First-principles data

1. Cs2Cd3P2Se (P6/mmm): PET-OMat-S+D3(BJ) (machine-learned potential) unit-cell volume 434.5 Å³, number of atoms in the cell 8
2. dicalcium plumbide (Fm$\bar{3}$m, cubic): GGA-PBE unit cell volume (12 atoms) 457.0 Å³
3. NbCoRuSi$_{2}$ (I$\bar{4}$m2, tetragonal): TM volume of the conventional unit cell (10 atoms) 136.9 Å³
4. Y$_{2}$Cu$_{2}$S (P$\bar{6}$m2, hexagonal): r²SCAN cell volume V (Z = 1) 102.3 Å³
5. Ba$_{3}$Ti$_{2}$O$_{6}$(O$_{2}$) (Cm, monoclinic): r²SCAN unit cell volume 380.1 Å³, number of formula units Z 2, volume per atom 14.62 Å³
6. YRuAl (P-6m2): GGA-PBEsol cell volume 57.41 Å³, number of atoms in the cell 3, volume per atom 19.14 Å³
7. MnCo4 (I4/m): MEAM (force field) unit cell volume 111.5 Å³, number of formula units Z 2
8. RbNa$_{2}$As (Fm$\bar{3}$m, cubic): r²SCAN unit-cell volume 419.3 Å³, number of formula units Z 4
9. BaZrO3 (I4/mcm): HSE unit-cell volume 294.6 Å³, number of formula units Z 4
10. Sr$_{3}$Mo$_{2}$O$_{9}$ (R$\bar{3}$c, rhombohedral): DFT-LDA cell volume (hexagonal axes) 1046 Å³, number of atoms in the cell 84, volume per atom 12.46 Å³
11. ZrScInAl (I4/mmm, tetragonal): HSE volume of the unit cell (16 atoms) 329.5 Å³
12. CaY (R$\bar{3}$m, rhombohedral): r²SCAN unit cell volume (hexagonal axes, 12 atoms) 449.0 Å³, volume per atom 37.42 Å³
13. HfZrCuAuSn$_{4}$ (Pmm2, orthorhombic): r²SCAN cell volume 165.1 Å³, number of formula units Z 1
14. BaAu$_{4}$Bi$_{2}$ (I4/mmm, tetragonal): r2SCAN+rVV10 cell volume (14 atoms) 348.6 Å³
15. Nb$_{3}$Ni (Pm$\bar{3}$n, cubic): r²SCAN cell volume (Z = 2) 130.3 Å³
16. Cr3Sn (P63/mmc): HSE volume of the conventional unit cell (Z = 2) 112.6 Å³
17. Ca2ZnO3 (Immm): r²SCAN unit cell volume 154.0 Å³, number of formula units Z 2, volume per atom 12.83 Å³
18. Hg$_{6}$ZnSeTe$_{6}$ (R3m, rhombohedral): PET-OMAD-S (machine-learned potential) cell volume V (hexagonal axes, Z = 3) 1379 Å³
19. TiW$_{3}$Ge$_{8}$ (Pm, monoclinic): GGA-PBEsol volume of the unit cell 188.5 Å³, number of formula units Z 1
20. LaFeCoB$_{2}$ (I$\bar{4}$m2, tetragonal): HSEsol volume of the unit cell 129.7 Å³, number of formula units Z 2, volume per atom 12.97 Å³
21. KAuZrTe$_{3}$ (P2$_{1}$/m, monoclinic): r2SCAN+rVV10 conventional cell volume (Z = 2) 361.3 Å³
22. CaMg$_{3}$AsSe$_{2}$Cl (Immm, orthorhombic): HSE unit cell volume (Z = 2) 357.4 Å³, volume per atom 22.34 Å³
23. Tl2ZnSiTe4 (I-42m): HSE cell volume (16 atoms) 502.3 Å³
24. Fe$_{7}$Co$_{4}$Mn$_{3}$ (P4/mmm, tetragonal): PET-OMat-S (machine-learned potential) volume of the conventional unit cell (14 atoms) 158.7 Å³